Calculated properties

formula	space group	case	measured	theory	remark	result
Cu₅Ga₃La₂	Ibam	-	-	r2SCAN meta-GGA	-	permittivity at 633 nm (ε1) -7.8; permittivity at 633 nm (ε2) 12
Bi₂Li₈O₁₀Pd	C2/m	-	-	r2SCAN meta-GGA	-	rms displacement at 298 K (Li, a) 0.129 Å; rms displacement at 298 K (Li, b) 0.118 Å; rms displacement at 298 K (Li, c) 0.122 Å; rms displacement at 298 K (Bi, a) 0.064 Å; rms displacement at 298 K (Bi, b) 0.058 Å; rms displacement at 298 K (Bi, c) 0.063 Å
Ge₃ScTe₆	P2₁/m	-	-	r2SCAN+rVV10	-	mean Bader charge (Sc) 1.64 e; mean Bader charge (Ge) 0.39 e; mean Bader charge (Te) -0.47 e
Y3Se2	R-3m	neutral Y vacancy (6-fold site), 35-atom cell	-	rMS-RPBEl	-	density of states within about 0.4 eV of the Fermi level 0.814 states/eV per atom
half-Heusler AsIrTi	F4̄3m	-	-	optB88-vdW	-	lowest optical phonon at the zone centre (negative if imaginary) 198.6 cm⁻¹
hydrogen at an interfacial interstitial position in the MoSi₂(001)/Si(110) contact	-	0.8×10¹⁴ per cm²	-	r2SCAN meta-GGA	the contact is strongly strained; an idealized interface; this method failed its lab check	segregation energy (from the interior of Si) -1.66 eV; segregation energy (from the interior of MoSi2) -1.00 eV
NaGaSi3O8	P-1	-	-	r2SCAN meta-GGA	-	energy above hull 1 meV/atom; cohesive energy 5.89 eV/atom; density 3.01 g/cm³
GeHfO₈Ti₂	Immm	-	-	DFT (PBEsol)	-	volume 10.6 Å³/atom
C₁₀H₆Ga₂F₄N₄	C2/m	+3% uniaxial strain along [001]	-	r2SCAN+D3(BJ)	-	lattice constant a 10.32 Å; lattice constant b 9.308 Å; lattice constant c 6.413 Å; density 2.155 g/cm³; mean distance to the nearest neighbour 1.308 Å; shortest distance from F to its first shell of neighbours 1.761 Å
Cu3MgScSe4	P-43m	-	-	r2SCAN meta-GGA	signs depend on the cell's orientation	piezoelectric strain coefficient (d14) 4.0 pC/N
InRu₃Zr₂	P4/mmm	-	-	r2SCAN meta-GGA	-	absorption of a small sphere in water (400 to 700 nm) 8.7 μm²/μm³; absorption of a small sphere in water (700 to 1350 nm) 5.4 μm²/μm³
I41md TaAs(001) on P21/c As2Se3(010)	-	-	-	r2SCAN+rVV10	-	shortest distance across 2.44 Å; interface dipole -0.253 eV
Ti3H2	Immm	(012) surface	-	r2SCAN meta-GGA	-	work function 4.00 eV
Mn₂Te₄Zr	C2/m	-	-	r2SCAN+rVV10	-	computed band gap with spin-orbit coupling 0.00 eV
Ba₄O₁₂Ta₂TiZn	P4/mmm	-	-	HSE06 hybrid DFT	-	computed band gap with spin-orbit coupling 2.82 eV
FeO₄V₂	I4₁/a	-	FeO4V2 (spinel, Fd-3m): density 4.89 g/cm³ (X-ray density)	r2SCAN+U	-	shear modulus 57.0 GPa; Young's modulus 155 GPa; Poisson ratio 0.36; density 4.83 g/cm³; hydrostatic bulk modulus 183 GPa; universal anisotropy index 0.58